Simulation summary

crystal & symmetry & functional & remark & result \\
\hline
tetragonal Cu1 P2 Ta1 & I$\bar{4}$2d & r²SCAN & - & cell volume V 320.0 Å³; number of atoms in the cell 16; volume per atom 20.00 Å³ \\
tetragonal Ag1 C1 Mn1 Sc2 & P4/mmm & HSE & - & cell volume V (Z = 1) 83.41 Å³ \\
trigonal Br1 H3 Pb2 & P$\bar{3}$m1 & PET-OMat-S (machine-learned potential) & - & cell volume V 108.0 Å³; number of formula units Z 1 \\
monoclinic C3 N2 Ti6 & C2/m & r²SCAN & - & cell volume V 237.9 Å³; number of formula units Z 2; volume per atom 10.82 Å³ \\
W3F16 & P-1 & r2SCAN+rVV10 & - & cell volume V (19 atoms) 255.0 Å³ \\
MgGa2Se2Te2 & P1 & r²SCAN & - & cell volume V 203.5 Å³; number of atoms in the cell 7 \\
cubic Co1 Ru2 Sb1 & Fm$\bar{3}$m & SevenNet-0 (machine-learned potential) & - & cell volume V 235.5 Å³; number of atoms in the cell 16 \\
tetragonal Pd4 Ti1 & I4/m & r²SCAN & - & cell volume V (10 atoms) 149.1 Å³; volume per atom 14.91 Å³ \\
rhombohedral Al2 C3 N6 & R$\bar{3}$c & r²SCAN & - & cell volume V (hexagonal axes, Z = 6) 700.9 Å³; volume per atom 10.62 Å³ \\
hexagonal Bi2 Ge1 Hf6 & P$\bar{6}$ & r²SCAN & doubtful & cell volume V 197.5 Å³; number of atoms in the cell 9; volume per atom 21.94 Å³ \\
rhombohedral Ge1 O3 Ti1 & R$\bar{3}$ & SevenNet-0 (machine-learned potential) & - & cell volume V (hexagonal axes, Z = 6) 449.3 Å³; volume per atom 14.98 Å³ \\
trigonal Ge3 Ni1 Pt1 & P3m1 & SevenNet-0 (machine-learned potential) & - & cell volume V 82.20 Å³; number of formula units Z 1; volume per atom 16.44 Å³ \\
tetragonal Al1 Cd8 & I4/mmm & mBEEF & - & cell volume V (Z = 2) 382.3 Å³; volume per atom 21.24 Å³ \\
tetragonal Fe8 S4 Se3 Te1 & I4mm & rev-vdW-DF2 & - & cell volume V 559.3 Å³; number of atoms in the cell 32 \\
tetragonal Ca1 Ge2 Pd2 & I4/mmm & r²SCAN & - & cell volume V 187.5 Å³; number of formula units Z 2 \\
rhombohedral Al3 As4 Ga2 P1 & R3m & r2SCAN+rVV10 & - & cell volume V (hexagonal axes) 664.5 Å³; number of formula units Z 3 \\